Simulation summary

Calculations on C10H18Cu2N4O10 in P-1 with r2SCAN+rVV10 shifted to the HSE06 gap yield a 589 nm refractive index along an indicatrix axis inclined at 28° to b of 1.57, a n (λ = 589 nm, E at 30° to c) of 1.76 and a 589 nm refractive index along an indicatrix axis inclined at 48° to a of 1.80.
Calculations on intermetallic CoNi<sub>3</sub>Sn<sub>2</sub> in P-3m1 (biaxially strained by -1.2% in the (0001) plane) with PET-OMat-S (machine-learned potential) yield an energy relative to the unstrained structure of 4.620 meV per atom and an average in-plane normal stress (+ tensile, − compressive) of -4.504 GPa.